Computed values

normal spinel manganese gallate was studied in r2SCAN+U, where its highest vibration at Γ, without the longitudinal shift equals 705 cm⁻¹, its share of the strongest infrared line in the strength of all equals 61 %, its strength of the strongest infrared line equals 2667 km/mol per formula unit, its strength per volume of all the infrared lines equals 58.05 km/mol per Å³ and its frequency of the strongest infrared line equals 386 cm⁻¹.